Compound  Symmetry  System  Functional  Calculated smallest direct gap [eV]  measured
rutile tin(IV) oxide  No. 136  +1% axial strain in the [001] direction  GW (G₀W₀@PBE)  2.299  unstrained SnO2 (rutile, P42/mnm): band gap = 3.5 eV
perovskite potassium trifluoromagnesate  No. 221  -  HSE06@PBE  9.789  -